First-principles data

Calculations on C₁₂H₁₄B₂F₈N₂ (space group P2₁/c, #14) with r²SCAN+rVV10 yield an electron effective mass m* of 17.00 mₑ. With PBEsol, we obtain for CdSc2O4 (space group P-42m) an electron effective mass m* of 0.47 mₑ. Calculations on Cs3YAc2S6 (space group C2/m) with r²SCAN+rVV10 yield an electron effective mass m* of 0.54 mₑ. Calculations on Zn₂TeSe (space group R3m, #160) with HSE06 with spin-orbit coupling where it matters, over all directions yield an electron effective mass m* of 0.15 mₑ. Calculations on Li₂Sr₃Zn₂P₄ (space group P3̄m1, #164) with r2SCAN yield an electron effective mass m* of 0.20 mₑ. With r2SCAN, we obtain for MnZrSe₃ (space group C2/m, #12) an electron effective mass m* of 0.59 mₑ. With PBEsol, we obtain for a 2D sheet of tin disulfide (SnS₂) (under an in-plane biaxial strain of -1.2%) an electron effective mass m* of 0.36 mₑ. With r²SCAN+U+rVV10, we obtain for Cs₃PbMn₂Br₉ (space group P3̄m1, #164) an electron effective mass m* of 0.40 mₑ. Calculations on BSi₂As (space group I4̄2d, #122) with r²SCAN+SOC (remark: doubtful: the gap is so narrow that the bands may be inverted) yield an electron effective mass m* of 0.29 mₑ. Calculations on a sheet of Sr2ZnO2I2 (space group I4/mmm) (2 layers) with rVV10 yield an electron effective mass m* of 0.33 mₑ. With r2SCAN, we obtain for FrPbF₅ (space group Imma, #74) an electron effective mass m* of 0.86 mₑ. With r2SCAN, we obtain for CsPbF₅ (space group Imma, #74) an electron effective mass m* of 0.99 mₑ. Calculations on GeSi (space group P21) with r2SCAN yield an electron effective mass m* of 0.29 mₑ. Calculations on CrOF (space group P2₁/m, #11) with r²SCAN+U yield an electron effective mass m* of 15.00 mₑ. Calculations on TlPdF₆ (space group P1̄, #2) with r2SCAN yield an electron effective mass m* of 2.10 mₑ. With r2SCAN, we obtain for Ru2HfSi (space group Fm-3m) an electron effective mass m* of 0.73 mₑ.